optPBE-vdW gives orthorhombic TiNb2Al9 in Fmmm, #69 (P = 2.5 GPa) a near-Fermi-level density of states (DOS, window half-width ≈ 0.4 eV) of 0.287 states/eV per atom.